| Compound | Space group | Case | Theory | Remark | Highest Γ-point phonon frequency [cm^-1] |
|---|---|---|---|---|---|
| KCuCl2 | #122 | -1.5% (001) biaxial strain | DFT (PBEsol) | without LO-TO splitting | 278 |
| BeCuGaTe3 | #8 | - | hybrid DFT (HSE06) | without LO-TO splitting | 471 |
| Ti4CoSi | #97 | - | DFT (PBEsol) | without LO-TO splitting | 414 |
| Ag6InGe | Fmmm | - | SevenNet-0 (machine-learned potential) | without LO-TO splitting | 139 |
| Ba2CaB2O6 | #166 | - | PET-OMAD-S (machine-learned potential) | without LO-TO splitting | 1200 |
| iron tetrafluoride | #14 | - | r²SCAN+U+rVV10 | without LO-TO splitting | 781 |
| TcAgF6 | #148 | - | SevenNet-l3i5 (machine-learned potential) | without LO-TO splitting | 566 |
| Ni5CoPd3Pt | #25 | - | EAM (force field) | without LO-TO splitting | 271 |